First-principles data

Within r2SCAN, harmonic, rock-salt ScBi (Fm-3m, no. 225) is found to have an upper-to-lower edge frequency ratio of the lowest phonon band gap (r2SCAN, 1 if no gap) of 1.44, a vibrational zero-point energy at the r²SCAN level of 23.8 meV per atom and a harmonic vibrational entropy at 298 K from r2SCAN of 81.0 J/(mol K). Ca3N (R-3c) was studied in r2SCAN+rVV10, harmonic, where its upper-to-lower edge frequency ratio of the lowest phonon band gap (r2SCAN, 1 if no gap) equals 1, its vibrational zero-point energy at the r²SCAN level equals 40.5 meV per atom and its harmonic vibrational entropy at 298 K from r2SCAN equals 116.8 J/(mol K). Within r2SCAN, harmonic, LaNi2Al3 intermetallic (P6/mmm, no. 191) (element: Ni) is found to have an upper-to-lower edge frequency ratio of the lowest phonon band gap (r2SCAN, 1 if no gap) of 1, a vibrational zero-point energy at the r²SCAN level of 36.0 meV per atom, a harmonic vibrational entropy at 298 K from r2SCAN of 183.6 J/(mol K), a r2SCAN Ni-projected mean phonon frequency ⟨ω⟩ of 129 cm⁻¹, a ⟨F⟩_Ni (r²SCAN) of 66 N/m and a single-axis r.m.s. atomic displacement √⟨u²⟩ of Ni at T = 0 K (r2SCAN meta-GGA) of 0.0503 Å. Within r2SCAN, harmonic, Zn2Pt2SnO8 (zinc platinum tin oxide) (Pnnm, no. 58) is found to have an upper-to-lower edge frequency ratio of the lowest phonon band gap (r2SCAN, 1 if no gap) of 1.17, a vibrational zero-point energy at the r²SCAN level of 70.3 meV per atom and a harmonic vibrational entropy at 298 K from r2SCAN of 244 J/(mol K). Within r2SCAN, harmonic, RbSc(SeO3)2 (P6_3mc, no. 186) is found to have an upper-to-lower edge frequency ratio of the lowest phonon band gap (r2SCAN, 1 if no gap) of 1.05, a vibrational zero-point energy at the r²SCAN level of 61.8 meV per atom and a harmonic vibrational entropy at 298 K from r2SCAN of 249 J/(mol K). Zr3SiO8 (I-42m, no. 121) was studied in r2SCAN, harmonic, where its upper-to-lower edge frequency ratio of the lowest phonon band gap (r2SCAN, 1 if no gap) equals 1.03, its vibrational zero-point energy at the r²SCAN level equals 78.6 meV per atom and its harmonic vibrational entropy at 298 K from r2SCAN equals 191 J/(mol K). Zr2As3Se (P4mm) was studied in r2SCAN, harmonic, where its upper-to-lower edge frequency ratio of the lowest phonon band gap (r2SCAN, 1 if no gap) equals 1, its vibrational zero-point energy at the r²SCAN level equals 30.3 meV per atom and its harmonic vibrational entropy at 298 K from r2SCAN equals 195.6 J/(mol K). Ti3ON3 (I-43m, no. 217) was studied in r2SCAN, harmonic, where its upper-to-lower edge frequency ratio of the lowest phonon band gap (r2SCAN, 1 if no gap) equals 1, its vibrational zero-point energy at the r²SCAN level equals 74.7 meV per atom and its harmonic vibrational entropy at 298 K from r2SCAN equals 105.7 J/(mol K).